Simulation summary

| crystal | symmetry | theory | result |
|---|---|---|---|
| perovskite EuFeO3 | - | r2SCAN+U | hole mass (along a) 1.8 m_e; hole mass (along b) 1.9 m_e; hole mass (along c) 2.4 m_e |
| Ba2Tb2Mn4O11 | Ibam | r2SCAN+U | hole mass (along a) 0.37 m_e; hole mass (along c) 2.9 m_e |
| Li4AgCl5 | P3m1, No. 156 | r²SCAN | hole mass (in the ab plane) 2.9 m_e |
| K4RaH6 | Cmcm, No. 63 | r²SCAN | hole mass (along a) 1.5 m_e; hole mass (along c) 3.6 m_e; hole mass (along b) 12 m_e |
| BaPb3Cl8 | I4/mmm, No. 139 | r2SCAN+rVV10 | hole mass (in the ab plane) 1.4 m_e; hole mass (along c) 1.6 m_e |
| NaGd2RuO6 | P21/c, No. 14 | r²SCAN | hole mass (along b) 3.0 m_e; hole mass (at 22° from the normal to the bc plane) 4.2 m_e |
| Na4OsO5 | I4 | r²SCAN | hole mass (in the ab plane) 3.7 m_e; hole mass (along c) 15 m_e |
| TiV2MoO6 | R3, No. 146 | r2SCAN+U | hole mass (in the ab plane) 11 m_e |
| Ag3VO4 | Pmn21 | r²SCAN | hole mass (along c) 1.1 m_e; hole mass (along a) 2.0 m_e; hole mass (along b) 5.9 m_e |
| Ba2MnHfSe5 | Cmc21, No. 36 | r2SCAN+rVV10 | hole mass (along c) 2.6 m_e; hole mass (along b) 3.6 m_e; hole mass (along a) 10 m_e |
| Cu2Al6O5(BO3)4 | Cm, No. 8 | r²SCAN | hole mass (along b) 35 m_e |
| TlNdMgCl6 | P-31c, No. 163 | r2SCAN+rVV10 | hole mass (in the ab plane) 1.1 m_e; hole mass (along c) 0.80 m_e |
| K6Fe2O5 | Cm, No. 8 | r2SCAN+U | hole mass (at 5° from [101]) 45 m_e |
| CaTi(SO4)3 | R3c, No. 161 | r²SCAN | hole mass (in the ab plane) 21 m_e; hole mass (along c) 5.9 m_e |
| K2PbI4 | Cmmm, No. 65 | r2SCAN+rVV10 | hole mass (along c) 1.3 m_e; hole mass (along b) 3.7 m_e; hole mass (along a) 5.7 m_e |
| K2NaLiS2 | Ibam | r²SCAN | hole mass (along a) 1.6 m_e; hole mass (along c) 1.6 m_e; hole mass (along b) 40 m_e |